MnTaMoO6 (P42nm), at 300 K by r2SCAN+U -> third- to second-order force ratio F<sub>3</sub>/F<sub>2</sub> in percent at classical thermal displacements 15, percent 4-phonon contribution to τ⁻¹ of heat-carrying phonons 11, percent of lattice heat conduction due to interband phonon tunneling 12
CuAlSnSe4 (I-4), at 600 K by r2SCAN+rVV10 -> lattice contribution to the thermal conductivity along a within one grain of size 100 nm 1.4 W m⁻¹ K⁻¹, intragrain lattice thermal conductivity along b for a grain size of 100 nm 1.4 W m⁻¹ K⁻¹, κ<sub>L</sub> along c in a single 100 nm grain 1.7 W m⁻¹ K⁻¹
MnN<sub>3</sub>Sr<sub>3</sub> (No. 176), +1% biaxial (0001) strain at constant perpendicular cell length by PBEsol -> total magnetic moment per atom 0.2 μ_B/atom
AlAs3S5Cl4 (P21/m) by HSE06 -> calculated band gap 3.1 eV
strontium iron tungstate (No. 2) by r2SCAN+U -> electron DOS mass m<sub>de</sub> 3.0 mₑ, conduction band effective density of states N<sub>c</sub> at room temperature 1.3e+20 cm^-3, energy distance to the next-lowest conduction band with the same spin orientation 0.00 eV, valence-band hole effective mass 27 mₑ, hole DOS effective mass 17 mₑ, hole effective density of states (Nv) at room temperature 1.7e+21 cm^-3
FeLaO<sub>6</sub>Te (No. 163) by r2SCAN+U -> La 5d PDOS per atom integrated over occupied states 1.0, occupied La 5d band center relative to the valence band maximum -3.10 eV, La 4f PDOS per atom integrated over occupied states 0.2, occupied La 4f band center relative to the valence band maximum -2.00 eV, Fe 3d PDOS per atom integrated over occupied states 5.6, occupied Fe 3d band center relative to the valence band maximum -5.55 eV
Na2PdF6 (P321) by r²SCAN -> minimum Pd–F interatomic distance 1.91 angstrom, minimum Na–F interatomic distance 2.21 angstrom
AlHf<sub>6</sub>Mo (No. 139) by r²SCAN -> K<sub>0</sub> 122 GPa